{"compound": "alpha-SnS", "space_group": "Pnma", "system": "scheme: MBD-FI, parts: layers", "method": "HSE06+MBD-FI (on r²SCAN+rVV10's structures)", "exfoliation energy in HSE06+MBD-FI [meV/Å²]": 33.1}